β-Ga2O3 (C2/m), Ge on Ga's site next to a vacancy of Ga by HSE (remark: the host may rearrange around Ge_Ga–v_Ga(+1); another spin is within 0.1 eV) => net spin moment (charge +1) 3 μB
zinc-blende GaAs (F-43m), N_As–Se_As complex by HSE => net spin moment (charge +1) 0 μB
CuAu-I ordered InGaAs2, S_As–V_Ga complex, ordered alloy by HSE => net spin moment (charge -1) 1 μB, net spin moment (charge -2) 0 μB
m-ZrO2, Ge_Zr–N_O complex by HSE => net spin moment (charge +4) 1 μB, net spin moment (charge +3) 0 μB, net spin moment (charge +1) 0 μB, net spin moment (charge -1) 0 μB, net spin moment (charge -3) 0 μB